Within r2SCAN, SrMg₉Ag₂ in I4₁/amd, #141 is found to have a cell volume per atom of 23.4 A^3/atom.

Within TPSS, CuAl2Se3Cl in Cm is found to have an electron effective mass m* of 0.21 mₑ.